Crystal, Space group, Method, Result
ScRhTe, F-43m, r²SCANh, calculated direct gap Eg^dir 1.28 eV; density 7.46 g/cm³; decomposition energy (negative if stable) -111 meV/atom
C₁₀H₁₂CoNO₇P, P1̄, HSE06 hybrid DFT, calculated direct gap Eg^dir 2.83 eV
AgSb₃S₅, C2/m, HSE06 hybrid DFT, calculated direct gap Eg^dir 0.71 eV; calculated band-gap energy (incl. SOC) 0.61 eV; calculated Eg^dir (with SOC) 0.63 eV
Gd₂HfO₅, C2/c, HSE06 hybrid DFT, calculated direct gap Eg^dir 6.05 eV; calculated band-gap energy (incl. SOC) 5.89 eV